{"compound": "tetragonal SrPtSi", "space_group": "#109", "method": "DFT-r2SCAN", "magnetic moment [μB/formula unit]": 0.00}